Task: estimate the linear response in r2SCAN result for β′-AgZn.
Answer: electron-phonon coupling constant 0.39